Calculated properties

Compound; Symmetry; Theory; Remark; Result
K3Pt3Si2Bi; #189; PBEsol; -; "conventional cell volume (9 atoms) 194.1 Å³; volume per atom 21.57 Å³"
Al4Ga3As7; #160; GFN1-xTB (tight binding); -; conventional cell volume (hexagonal axes, 42 atoms) 951.7 Å³
C3H10CaCl2N2O4; P-1; r2SCAN+rVV10; -; "conventional cell volume 477.4 Å³; number of atoms in the cell 44; volume per atom 10.85 Å³"
TaLi2AsO6; #148; revTPSS; -; "conventional cell volume (hexagonal axes) 292.1 Å³; number of atoms in the cell 30; volume per atom 9.735 Å³"
Cr2ZrN3; #139; PET-OMat-S (machine-learned potential); not the ground state; conventional cell volume (12 atoms) 123.3 Å³
YTOS (Y2Ti2O5S2); #139; r2SCAN; -; "conventional cell volume 326.5 Å³; number of formula units Z 2"
Ta2La2O7Cl2; #12; r2SCAN; -; "conventional cell volume 849.7 Å³; number of atoms in the cell 52"
In4GaPAs4; Cm; PBE; -; "conventional cell volume (20 atoms) 557.4 Å³; volume per atom 27.87 Å³"